Task: estimate the DFT (r2SCAN) result for Ca4IrO6 (space group R-3c) (at 300 K).
Answer: cubic forces at classical thermal displacements percent of harmonic 15, four phonon percent of heat carrying phonons scattering 7 and tunnelling percent of conductivity 12

Task: estimate the r²SCAN+U result for MnAlCrO4 spinel (space group Imma, no. 74) (temp. 300 K).
Answer: cubic forces at classical thermal displacements percent of harmonic 14, four phonon percent of heat carrying phonons scattering 3 and tunnelling percent of conductivity 2

Task: estimate the r²SCAN+rVV10 result for TlBiTe2 (space group R-3m, no. 166) (temp. 300 K).
Answer: cubic forces at classical thermal displacements percent of harmonic 26, four phonon percent of heat carrying phonons scattering 16 and tunnelling percent of conductivity 11

Task: estimate the DFT (r2SCAN) result for AgIn(SeO4)2 (space group C2/m) (at 300 K).
Answer: cubic forces at classical thermal displacements percent of harmonic 16, four phonon percent of heat carrying phonons scattering 29 and tunnelling percent of conductivity 27